Computed values

D022-Ga3Ti (space group I4/mmm, #139), element: Ga by PBEsol, harmonic -> ratio of the lowest phonon gap's upper edge to its lower (1 if there is no gap) by PBEsol 1, zero-point energy by PBEsol 31.9 meV per atom, vibrational entropy at 298 K by PBEsol 129.2 J/(mol K), harmonic heat capacity at 298 K by PBEsol 93.6 J/(mol K), mean frequency of Ga's vibrations by PBEsol 151 cm⁻¹, root-mean-square displacement of Ga along one axis at 298 K by PBEsol 0.085 Å